Calculated properties

We ran PET-OMAD-S (machine-learned potential) on Mg2Zn3S5 (I-4m2) and found that its formation energy is -1.05 eV/atom.

When a thin (100)-oriented layer of BaCoSi2 (approximately 10 Å thick, indexed in the ordered unit cell, with La on the outermost Ba sites) is calculated with r²SCAN, the density of states within about 0.2 eV of the Fermi level is 0.774 states/eV per atom.